1. K2PdSe10 (space group Pbam): optB88-vdW volume of the conventional unit cell 1522 Å³, number of atoms in the cell 52
2. monoclinic Cs2SnP2Se6 (space group P21/c): HSE06 hybrid DFT unit cell volume 1569 Å³, number of atoms in the cell 44
3. tetragonal praseodymium scandium germanide PrScGe (space group I4/mmm): r2SCAN meta-GGA unit cell volume (Z = 4) 303.2 Å³
4. cubic lithium scandium iridium oxide LiScIr4O8 (space group F-43m): MACE-MPA-0 (machine-learned potential) unit-cell volume 659.5 Å³, number of atoms in the cell 56
5. Cu11Mn13O32 (space group R32): r2SCAN+U cell volume (hexagonal axes) 1725 Å³, number of formula units Z 3, volume per atom 10.27 Å³
6. orthorhombic palladium gold tin antimonide PdAuSn4Sb4 (space group C222): DFT (PBEsol) volume of the unit cell (Z = 2) 494.3 Å³
7. tetragonal MgGeAs2 (space group I-42d): DFT (PBE) cell volume V 408.7 Å³, number of formula units Z 4
8. trigonal Sn2W8Se11S12 (space group P-3): r2SCAN+rVV10 conventional cell volume 697.0 Å³, number of atoms in the cell 33
9. monoclinic intermetallic AgIr2Cu21 (space group P2/m): DFT (PBEsol) cell volume V (Z = 1) 284.2 Å³, volume per atom 11.84 Å³
10. BiMn2SbO6 (space group R3): MACE-MPA-0 (machine-learned potential) cell volume V (hexagonal axes) 388.1 Å³, number of atoms in the cell 30
11. tetragonal intermetallic Cr7Ir (space group I4/mmm): r2SCAN+rVV10 (remark: doubtful) volume of the conventional unit cell 208.9 Å³, number of formula units Z 2
12. orthorhombic hafnium zirconium titanium oxide Hf2ZrTiO8 (space group Cmm2): HSEsol unit cell volume (24 atoms) 283.2 Å³
13. orthorhombic intermetallic BaCa2Sn (space group Cmcm): r2SCAN+D3(BJ)-ATM+SOC unit-cell volume 625.6 Å³, number of atoms in the cell 16
14. tetragonal lanthanum aluminum oxide La3AlO (space group P4/mmm): SCAN+rVV10 unit cell volume 122.9 Å³, number of atoms in the cell 5, volume per atom 24.59 Å³
15. tetragonal strontium hafnium selenide Sr2HfSe4 (space group I4/mmm): r2SCAN meta-GGA unit cell volume 412.6 Å³, number of atoms in the cell 14
16. orthorhombic Ag2Co2AlGaO6 (space group Pmm2): DFT (PBE) (remark: not the ground state) unit cell volume 140.3 Å³, number of formula units Z 1, volume per atom 11.69 Å³